{"compound": "MoS2 monolayer contacted by VS2", "method": "r2SCAN+rVV10 with HSE06 band edges", "remark": "this method failed a lab check: a barrier's change between two contacts, against spectra", "n-type Schottky barrier height [eV]": 1.32, "p-type Schottky barrier height [eV]": 0.759}
{"compound": "monoclinic RbSrMgBr5", "space_group": "C2/c", "method": "r2SCAN+rVV10", "rubidium 4p occupation number per atom": 6.0, "occupied Rb 4p band center relative to the valence band maximum [eV]": -8.85, "bromine 4p occupation number per atom": 5.8, "occupied Br 4p band center relative to the valence band maximum [eV]": -0.94}
{"compound": "cubic ordered ZnSe0.75S0.25", "space_group": "P-43m", "method": "r²SCAN", "specific heat capacity at 300 K [kJ/(kg K)]": 0.355}
{"compound": "monoclinic Y2Co2Si2C", "space_group": "C2/m", "method": "r²SCAN", "elastic stiffness C46 [GPa]": 7.0}